{"formula": "Ni5(TeO3)4Cl2", "sg": "C2/c", "xc": "r2SCAN+U+rVV10", "largest atomic moment [μB]": 1.70, "magnetisation [T]": 0.00, "lead of parallel spins over the best other order [meV per magnetic atom]": -7}
{"formula": "Sc3CoAl3Sn2", "sg": "P-62m", "xc": "DFT-HSE06", "calculated band gap [eV]": 0.00}
{"formula": "Mg3TeO6 (magnesium orthotellurate)", "sg": "R-3, No. 148", "case": "magnesium self-interstitial, growth conditions most conducive to defect formation", "xc": "r2SCAN with HSE06 band edges", "remark": "further charges may be stable", "formation energy with Fermi level in mid gap [eV]": 2.40}
{"formula": "NbMo4(101) slab", "sg": "I4/m, No. 87", "case": "film thickness 8.6 Å", "xc": "HISS", "density of states within about 0.2 eV of the Fermi level [states/eV per atom]": 0.537}